half-Heusler VRuSb, holes by r²SCAN + spin-orbit coupling (remark: The undoped crystal's own electrons and holes change the coefficient by 10 μV/K or more up to 10¹⁹ per cm³ at 600 K and up to 10²⁰ at 900 K, and the second set's often at heavier doping and lower temperature too. Those values, of which some even have their sign reversed, hang on the gap, and on giving electrons and holes the same relaxation time. HSE06 gives these bands a gap of 1.05 eV) => highest power factor over relaxation time (300 K) 28 ×10¹⁰ W/(m K² s), highest power factor over relaxation time (600 K) 80 ×10¹⁰ W/(m K² s), highest power factor over relaxation time (900 K) 130 ×10¹⁰ W/(m K² s)
Mg2Cd3SSe4(11-20) slab (R3m), 8.4 Å slab by DFT-HSE06 => calculated smallest direct gap 2.756 eV